Computed values

At the HSE06 level, Ta8Ag3Au in P1 shows an average DOS within approximately ±0.4 eV of the Fermi level of 0.633 states/eV per atom.

At the r²SCAN level, PdHfO4 in Imma shows a heat of formation of -2.1 eV/atom.